First-principles data

1. Cs2SnTeO6 [R3, no. 146]: SevenNet-l3i5 (machine-learned potential) bulk modulus 36 GPa